Calculated properties

r2SCAN run on ordered KInAs0.75P0.25 [P1] finished: calculated bandgap = 0.72 eV
TASK run on CsKTe [F-43m] finished: calculated bandgap = 4.39 eV